| compound | symmetry | method | result |
|---|---|---|---|
| Ba2MgSbAs | #36 | hybrid DFT (HSE06) | high-frequency dielectric constant ε∞ 8.30; refractive index (RI) 2.88; birefringence magnitude 0.083; normal-incidence reflectance below the band gap 0.235; electronic polarizability volume 29.4 Å³ per formula unit |
| SbCl5 | P63/mmc | HSE06+BSE | ground-state direct-exciton binding energy 1.996 eV; excitation energy of the lowest-lying bright excitonic state 1.967 eV |